Computed values

HSE06 gives GaIn3P3As (space group Cm, #8) (+1.2% equibiaxial strain in (001)) a computed bandgap energy of 1.0 eV. r2SCAN+rVV10 gives C10H9Cl4N3Pt (space group P21/m) a computed bandgap energy of 1.4 eV. r2SCAN predicts that Cu2KCsTeS (space group Pmmn, #59) has a computed bandgap energy of 1.7 eV. HSE06 predicts that LiNaGeBr4 (space group Imma, #74) has a computed bandgap energy of 3.4 eV. HSE06 gives Bi2Sc3Te (space group P-3m1, #164) a computed bandgap energy of 0.0 eV. r2SCAN+SOC predicts that CoFeMn2 (space group Pmm2, #25) (under 4 GPa) has a computed bandgap energy of 0.0 eV. r2SCAN gives rock-salt TmAs a computed bandgap energy of 0.0 eV. HSE06 gives CdLi2GeSe4 (space group I-42m, #121) a computed bandgap energy of 2.4 eV. When CdLi2GeSe4 (orthorhombic) is measured, the band gap is 2.5 eV.